DFT results

DFT (r2SCAN) run on copper molybdate-III finished: unit cell volume = 133.6 Å³, number of formula units Z = 2
DFT (r2SCAN) run on CoSiP in Pmn21 finished: volume of the unit cell (6 atoms) = 77.34 Å³
DFT (PBEsol) run on BaY2ZnSe5 in I4/mcm, tetragonal finished: unit cell volume (36 atoms) = 876.5 Å³
DFT (r2SCAN) run on tin sesquioxide in R-3, rhombohedral finished: unit cell volume (hexagonal axes, 30 atoms) = 532.2 Å³, volume per atom = 17.74 Å³